DFT results

PET-OMat-S (machine-learned potential) run on PdNiSi (P-62m, #189) finished: unit cell volume (9 atoms) = 114.6 Å³